Simulation summary

scacchite (MnCl₂)
functional: PBE+D2
remark: not the ground state
unit-cell volume (hexagonal axes): 204.2 Å³
number of atoms in the cell: 9

bcc Sn
functional: GFN1-xTB (tight binding)
unit-cell volume (2 atoms): 39.15 Å³

cubic SnNiPd₂ in Fm3̄m, No. 225
functional: r²SCAN+rVV10
unit-cell volume: 237.6 Å³
number of atoms in the cell: 16

trigonal NbSnCoO₆ in P3̄1c, No. 163
functional: r²SCAN+U+rVV10
unit-cell volume (18 atoms): 188.6 Å³

tetragonal SnI₄ in I4̄2m, No. 121
functional: rev-vdW-DF2
unit-cell volume (Z = 2): 455.2 Å³

rhombohedral InYMgSiO₆ in R3, No. 146
functional: HSE06
unit-cell volume (hexagonal axes): 307.9 Å³
number of atoms in the cell: 30

cubic ZnAuPtPd in F4̄3m, No. 216
functional: r2SCAN
unit-cell volume (16 atoms): 245.8 Å³

rhombohedral GaPd₃Ca₂ in R3̄m, No. 166
functional: r2SCAN
unit-cell volume (hexagonal axes, Z = 3): 337.3 Å³

orthorhombic Cs₂Se₃ in Cmc2₁, No. 36
functional: PBE
unit-cell volume (20 atoms): 808.8 Å³

orthorhombic AcLaBa₂O₄I₂ in Amm2, No. 38
functional: PBEsol
unit-cell volume: 511.8 Å³
number of atoms in the cell: 20

D022 VAl3 in I4/mmm
functional: PBE
unit-cell volume: 117.8 Å³
number of atoms in the cell: 8
volume per atom: 14.73 Å³

triclinic Pb₁₀S₈TeSe in P1̄, No. 2
functional: PBE
unit-cell volume: 564.2 Å³
number of formula units Z: 1

orthorhombic Li₂CO₃ in Cmc2₁, No. 36
functional: r²SCAN0
unit-cell volume: 226.1 Å³
number of formula units Z: 4

orthorhombic Al₂InNP₂ in Imm2, No. 44
functional: PBEsol
unit-cell volume (12 atoms): 218.2 Å³

tetragonal UAsS in I4/mmm, No. 139
functional: LDA
unit-cell volume (12 atoms): 223.3 Å³

monoclinic W₅Ta₂ in C2/m, No. 12
functional: r2SCAN
unit-cell volume (14 atoms): 230.3 Å³